According to PET-OMat-S (machine-learned potential), zincblende cadmium sulfide [No. 216] has a unit cell volume of 209.2 Å³, a number of atoms in the cell of 8 and a volume per atom of 26.15 Å³.
According to HSE06 hybrid DFT, Hg2Zn2SeS3 [No. 5] has a unit-cell volume of 376.2 Å³, a number of formula units Z of 2 and a volume per atom of 23.51 Å³.